First-principles data

With DFT-r2SCAN, we obtain for monoclinic BaUO₂(PO₄)F [P2₁/c] (evaluated at temperature T = 300 K) a median mean free path of heat carriers of 6.1 nm, a thermal-conductivity-weighted median phonon group velocity of 1.7 km/s and a median τ_ph (heat carriers) of 3.4 ps.